DFT results

As3Ba2MnPd4 (P-4m2) | r²SCAN | plasma energy ħω_p: 2.84 eV | r.m.s. Fermi speed: 3.52 ×10⁵ m/s | ρλ: 23.9 ×10⁻¹⁶ Ω m² | minimum plasma frequency: 1.88 eV | largest principal plasma frequency: 3.21 eV | resistivity scaling figure of merit ρλ for the best axis: 18.6 ×10⁻¹⁶ Ω m²
Pb2Ti3O8 (C2/m), Tl on Pb's site, in the growth that favours it most | r2SCAN+rVV10 with HSE06 band edges | formation energy at the VBM for charge state +1: -0.29 eV | formation energy at the VBM for charge state -1: 1.32 eV